Compound; Theory; Conventional cell volume (Z = 2) [Å³]
marcasite-type osmium diantimonide; RPBE; 134.6